Simulation summary

Calculations on monoclinic CaTiO₃ in P2₁/c (at 600 K) with DFT-r2SCAN yield a frequency below which heat is carried (50%) of 72 cm-1 and a frequency below which heat is carried (90%) of 316 cm-1.
Calculations on orthorhombic Mg₂TiSiN₄ in Pmn2₁ (at 600 K) with DFT-r2SCAN yield a frequency below which heat is carried (50%) of 113 cm-1 and a frequency below which heat is carried (90%) of 281 cm-1.